DFT results

Formula, Symmetry, System, Method, Calculated band gap [eV]
MgCl2 (magnesium dichloride), -, "2D form, 2L, θ = 0°, Cl aligned over a deeper Cl atom", PBE+D4, 5.93
hexagonal TiAl3C3, "P6_3/mmc, hexagonal", biaxially strained by +2% in the (0001) plane, GGA-PBE, 0.00
tetragonal Na2LiVS4, "I-42m, tetragonal", -, HSE, 2.00
rhombohedral PbSnI2, "R-3m, rhombohedral", -, r2SCAN+rVV10, 0.00